monoclinic HoZn16Hf7O32 in C2/m was studied in r2SCANh, where its unit cell volume (Z = 2) equals 1435 Å³.